Simulation summary

r2SCAN+rVV10 predicts that Bi2Rb3Cl6F3 (P-3m1, trigonal) has an energy above hull of 70 meV/atom, a cohesive energy of 3.37 eV/atom, a density of 4.14 g/cm³ and a formation energy with spin-orbit coupling of -2.010 eV/atom.
r2SCAN gives PtIrCoTa (Pmmm, orthorhombic) a bulk modulus of 275 GPa.
HSE06+D3(BJ) gives C4H12Br6O4Ta2 (P-1, triclinic) (1.5 GPa) a mean electron effective mass of 5.17 electron masses.
r2SCAN+rVV10 predicts that BaAg2SbAs (P4/nmm) has a field gradient Vzz (Ba) of 0.77 ×10²¹ V/m², a field gradient's asymmetry (Ba) of 0.00, a quadrupole coupling size (Ba) of 4.40 MHz, a highest NQR line (Ba) of 2.20 MHz, a field gradient Vzz (Sb) of 3.81 ×10²¹ V/m² and a field gradient's asymmetry (Sb) of 0.00.
r2SCAN predicts that Zr2NbRu5B2 (P4/mbm) has a mean Bader basin volume (Zr) of 12.4 Å³, a mean Bader basin volume (Nb) of 12.8 Å³, a mean Bader basin volume (Ru) of 16.9 Å³ and a mean Bader basin volume (B) of 8.0 Å³.
r2SCAN with HSE06 band edges predicts that the S vacancy in chalcopyrite silver gallium disulfide (under the most favorable growth conditions for the defect) has a formation energy with Fermi level in mid gap of 1.58 eV.
PBEsol gives BiCoO (R-3m, rhombohedral) a volume of 16 Å³ per atom.
r2SCAN+rVV10 gives AuZnRbSe2 (Cmme, orthorhombic) a quadrupole coupling size (Zn) of 5.04 MHz, a highest NQR line (Zn) of 1.50 MHz, a field gradient Vzz (Se) of 11.5 ×10²¹ V/m² and a field gradient's asymmetry (Se) of 0.37.
r2SCAN with HSE06 band edges predicts that Ca-site La in C4A3 (Ca4Al6O13) (I-43m, cubic) (under the most favorable growth conditions for the defect) (remark: further charges may be stable) has a formation energy with Fermi level in mid gap of -1.23 eV.
r2SCAN gives RhRu2Y4 (R-3m, rhombohedral) a width of hyperbolic range of 0.00 eV and a mean interband ε2 from 800 to 2500 nm of 42.
r2SCAN gives Ga2Ca2Sr (P4/mbm, tetragonal) a permittivity at 633 nm (ε1) of -12 and a permittivity at 633 nm (ε2) of 23.
HSE06 predicts that P-site Si in Ir2CaP2 (P3_221, trigonal) has a transition level above valence band (0/-1) of 0.00 eV and a transition level below conduction band (0/-1) of 0.72 eV.
r2SCAN+U gives FeRaAtO6 (P312, trigonal) an electron mass (in the ab plane) of 0.66 m_e and an electron mass (along c) of 0.98 m_e.
r2SCAN+rVV10 gives Ca3In2As4 (Pnnm) a rms displacement along one axis at 0 K (Ca) of 0.055 Å, a rms displacement along one axis at 0 K (In) of 0.040 Å and a rms displacement along one axis at 0 K (As) of 0.043 Å.
r2SCAN+SOC predicts that ordered Hf0.5Zr1.5Pt (P4mm, tetragonal) has a formation energy of -0.8 eV per atom.
r2SCAN predicts that Al3Ru4Ge (Pmmm, orthorhombic) has an electron-phonon coupling constant λ of 0.324 and an electrons' mean free path at 300 K of 9.919 nm.
r2SCAN+rVV10 gives ZnCd2Te2Se (Cmc2_1, orthorhombic) (T = 300 K) a frequency below which heat is carried (50%) of 24 cm-1 and a frequency below which heat is carried (90%) of 70 cm-1.
r2SCAN+rVV10 gives NbCuCs2Te4 (Fddd, orthorhombic) a volume of 39 Å³ per atom.
r2SCAN gives Al2MnY (Cmcm, orthorhombic) a net magnetic moment of 0.8 μB per atom.
r2SCAN gives Al2InAu7 (I4/mmm, tetragonal) a unscreened plasma energy of free electrons of 6.91 eV, a least unscreened plasma energy over polarisations of 4.77 eV, a plasmonic quality −ε1/ε2 at 633 nm of 1.7, a sunlight absorbed by an opaque piece of 18 %, a daylight through a 10 nm film of 28 % and a width of hyperbolic range of 0.00 eV.
r2SCAN+rVV10 gives TaFeTe2 (Cm, monoclinic) an elastic constant (C11) of 155 GPa, an elastic constant (C12) of 69.2 GPa, an elastic constant (C13) of 12.6 GPa, an elastic constant (C22) of 156 GPa, an elastic constant (C23) of 12.6 GPa and an elastic constant (C33) of 37.2 GPa.
Meep, on r2SCAN gives Sc3ZrO (R3m) a wire-grid extinction ratio at 365 nm of 22.0 dB and a wire-grid transmittance at 365 nm of 64 %.
r2SCAN+rVV10 gives C13H16O4 (P-1, triclinic) a volume of 9 Å³ per atom.
r2SCAN predicts that ordered ScTe0.5S0.5 (R3m, rhombohedral) (remark: metallic, and in good metals electrons carry most of the heat) has a bulk over shear modulus of 1.57, a longitudinal sound speed of 5.69 km/s, a transverse sound speed of 3.34 km/s, a mean sound speed of 3.70 km/s, a Debye temperature of 399 K and a minimum lattice thermal conductivity of 0.90 W/(m K).